Au8SnSi in P-42m | vdW-DF3-opt1 | cell volume V 194.7 Å³ | number of formula units Z 1